DFT results

Nb2Ni in I4/mcm by SevenNet-0 (machine-learned potential) => B_0 205 GPa
Fe₃Co₇ in P4/mmm, no. 123 by r²SCAN => B_0 204 GPa
Co2Pd7 in P-31m by EAM (force field) => B_0 202 GPa
Sr₃Pd₂Au₂Ge₄ in Immm, no. 71 by r²SCAN => B_0 72 GPa